Calculated properties

[r2SCAN] ScAuAl (P-62m): states at the Fermi level = 0.40 per eV per atom
[r2SCAN] BaMgAgAl2 (Imm2, No. 44): states at the Fermi level = 0.47 per eV per atom
[r2SCAN+U+rVV10] Ca4Cu3Am2O8Cl4 (I4/mmm, No. 139): states at the Fermi level = 0.21 per eV per atom
[r2SCAN] Ag3Ga2Sn (Cmcm, No. 63): states at the Fermi level = 0.34 per eV per atom
[r2SCAN+rVV10] Ag2PbCl6 (C2/c): states at the Fermi level = 0.14 per eV per atom
[r2SCAN] Y2MnSi2 (C2/m, No. 12): states at the Fermi level = 0.14 per eV per atom
[r2SCAN] Sr2Zn3Ga4Ge (P-4m2, No. 115): states at the Fermi level = 0.32 per eV per atom
[r2SCAN] Sc2VInN (P4/mmm, No. 123): states at the Fermi level = 0.37 per eV per atom